DFT results

Mg2STe (No. 26) was studied in WC, where its cell volume equals 219.3 Å³ and its number of formula units Z equals 2.
Within r²SCAN, LiHfPd (No. 129) is found to have a unit-cell volume (6 atoms) of 101.9 Å³.
Lu2Fe3Si5 (Ibam) was studied in GGA-PBE, where its volume of the unit cell (40 atoms) equals 575.0 Å³.
Within r²SCAN, BaSbO3 (Fm-3m) is found to have a unit-cell volume of 610.8 Å³, a number of formula units Z of 8 and a volume per atom of 15.27 Å³.